At the DFT (r2SCAN) level, the (110) surface of cubic HfZr3C4 [Pm-3m, #221] (outermost layer half a layer of Zr2C2, subsurface HfZrC2) shows a surface energy σ of 2.6 J/m^2.